First-principles data

r2SCAN+rVV10 run on TaNb2S6 (C2/m) finished: ΔE_hull = 31 meV/atom, cohesive energy = 5.67 eV per atom, DOS(EF) = 0.41 per eV per atom, bare Sommerfeld coefficient = 8.73 mJ/(mol K²), ρ = 5.15 g/cc, SOC-corrected formation energy = -1.187 eV per atom
r2SCAN, harmonic run on WMo3Re4 (Pmm2) finished: band-edge frequency ratio f_upper/f_lower of the first phononic bandgap calculated with r2SCAN (1 if no gap exists) = 1, vibrational zero-point energy at the r²SCAN level = 27.5 meV/atom, r2SCAN vibrational entropy at 298 K = 287.2 J/(mol K)
PBEsol+DMFT run on Co4 Cu1 Ti1 (F-43m, no. 216) finished: Sommerfeld coefficient γ = 63.96 mJ/(mol K²)
r2SCAN+rVV10 run on (Al2O3)0.429(ZrO2)0.571 glass (remark: a learned potential made the glass) finished: vibrational entropy at 300 K = 1.86 k_B per atom, ZPE = 81.1 meV/atom
PBEsol+DMFT run on Pd2 Sc2 Sn1 (R-3m, no. 166) finished: Sommerfeld coefficient γ = 2.420 mJ/(mol K²)
r²SCAN run on Ce1 La1 Ni1 Se4 (P21/m, no. 11) finished: ΔE_hull = 71 meV/atom, cohesive energy = 4.91 eV per atom, DOS(EF) = 0.47 per eV per atom, bare Sommerfeld coefficient = 7.70 mJ/(mol K²), ρ = 6.40 g/cc
r²SCAN run on Ag5 Al4 Ca2 (Fmmm, no. 69) finished: ΔE_hull = 89 meV/atom, cohesive energy = 3.19 eV per atom, DOS(EF) = 0.39 per eV per atom, bare Sommerfeld coefficient = 10.2 mJ/(mol K²), ρ = 5.29 g/cc
r²SCAN run on ordered Ba0.5Sr0.5F (R-3m, no. 166) finished: S_vib at 50 K = 10.2 J/(mol K), S_vib at 100 K = 28.4 J/(mol K), S_vib at 200 K = 56.4 J/(mol K), S_vib at 298 K = 74.8 J/(mol K), S_vib at 600 K = 108.8 J/(mol K), S_vib at 1000 K = 134.0 J/(mol K)
PBEsol+DMFT run on Hf2NbSe2Te4 (P3m1) finished: Sommerfeld coefficient γ = 10.575 mJ/(mol K²)
r2SCAN+rVV10, quasi-harmonic to first order, at constant pressure, with the electrons' part, if any run on F2 O2 Te1 (P21/c, no. 14) finished: heat capacity at constant pressure at 300 K (r2SCAN) = 93.0 J/(mol K)
r²SCAN run on Ag1 In3 (P4/mmm, no. 123) finished: ΔE_hull = 53 meV/atom, cohesive energy = 2.51 eV per atom, DOS(EF) = 0.36 per eV per atom, bare Sommerfeld coefficient = 3.36 mJ/(mol K²), ρ = 8.08 g/cc
r²SCAN run on Ga1 Ni1 (P6/mmm, no. 191) finished: ΔE_hull = 0.0 meV/atom, cohesive energy = 4.15 eV per atom, DOS(EF) = 0.37 per eV per atom, bare Sommerfeld coefficient = 1.72 mJ/(mol K²), ρ = 7.69 g/cc
r²SCAN run on beta′-Mg9Si5 finished: S_vib at 50 K = 20 J/(mol K), S_vib at 100 K = 92 J/(mol K), S_vib at 200 K = 253 J/(mol K), S_vib at 298 K = 374 J/(mol K), S_vib at 600 K = 605 J/(mol K), S_vib at 1000 K = 780 J/(mol K)
r²SCAN run on Au8 Ir1 (I4/mmm, no. 139) finished: ΔE_hull = 162 meV/atom, cohesive energy = 3.67 eV per atom, DOS(EF) = 0.53 per eV per atom, bare Sommerfeld coefficient = 11.34 mJ/(mol K²), ρ = 19.06 g/cc, SOC-corrected formation energy = 0.149 eV per atom
r²SCAN run on Mg6 Rh1 Sn2 (P-62m, no. 189) finished: ΔE_hull = 41 meV/atom, cohesive energy = 2.75 eV per atom, DOS(EF) = 0.37 per eV per atom, bare Sommerfeld coefficient = 7.83 mJ/(mol K²), ρ = 4.29 g/cc, SOC-corrected formation energy = -0.277 eV per atom
r²SCAN run on Lu5Sn3O (I4/mcm) finished: ΔE_hull = 0.0 meV/atom, cohesive energy = 5.13 eV per atom, DOS(EF) = 0.39 per eV per atom, bare Sommerfeld coefficient = 8.28 mJ/(mol K²), ρ = 9.67 g/cc, SOC-corrected formation energy = -1.325 eV per atom
r2SCAN+rVV10 run on Sc1 Te3 Zr1 (C2/m, no. 12) finished: ΔE_hull = 76 meV/atom, cohesive energy = 4.73 eV per atom, DOS(EF) = 0.49 per eV per atom, bare Sommerfeld coefficient = 5.85 mJ/(mol K²), ρ = 6.00 g/cc, SOC-corrected formation energy = -1.176 eV per atom
r²SCAN run on Co3 Ni3 Te8 (R-3m, no. 166) finished: ΔE_hull = 0.0 meV/atom, cohesive energy = 3.50 eV per atom, DOS(EF) = 0.42 per eV per atom, bare Sommerfeld coefficient = 13.9 mJ/(mol K²), ρ = 7.71 g/cc, SOC-corrected formation energy = -0.191 eV per atom
a learned potential, quasi-harmonic to first order, at constant pressure, without any electrons' part, on a structure that the potential relaxed and DFT didn't run on Cu3 Mg2 O6 Ta1 (C2/m, no. 12) finished: molar heat capacity Cp at 300 K using a machine-learning force field = 233 J/(mol K)
r²SCAN run on Co1 Cr1 Ru2 (P4/mmm, no. 123) finished: ΔE_hull = 128 meV/atom, cohesive energy = 5.07 eV per atom, DOS(EF) = 0.90 per eV per atom, bare Sommerfeld coefficient = 8.52 mJ/(mol K²), ρ = 10.16 g/cc
r²SCAN run on FeTeSe (Pmn21) finished: ΔE_hull = 114 meV/atom, cohesive energy = 3.32 eV per atom, DOS(EF) = 0.31 per eV per atom, bare Sommerfeld coefficient = 2.16 mJ/(mol K²), ρ = 6.51 g/cc, SOC-corrected formation energy = -0.158 eV per atom
PET-OMAD-S (machine-learned potential) run on In1 N4 Sc2 Y1 (R-3m, no. 166) finished: minimum optical phonon frequency ω_min at the Γ point (imaginary modes negative) = 101.2 cm⁻¹, coefficient of linear expansion at 300 K averaged over the three principal axes = 10.33 10⁻⁶/K, in-plane (⊥ c) coefficient of linear thermal expansion at 300 K = 10.60 10⁻⁶/K, linear thermal expansion coefficient parallel to the c axis at 300 K = 9.791 10⁻⁶/K, average Grüneisen parameter at 300 K = 2.024, heat capacity Cp at 300 K = 163.44 J/(mol K)
r²SCAN run on Ga3 Ti5 (P63/mcm, no. 193) finished: S_vib at 50 K = 13.6 J/(mol K), S_vib at 100 K = 63.2 J/(mol K), S_vib at 200 K = 160.8 J/(mol K), S_vib at 298 K = 232.0 J/(mol K), S_vib at 600 K = 364.8 J/(mol K), S_vib at 1000 K = 465.6 J/(mol K)
PBEsol+DMFT run on Cr1 N1(110) surface (I4/m, no. 87), thickness t = 15.9 Å finished: Sommerfeld coefficient γ = 8.352 mJ/(mol K²)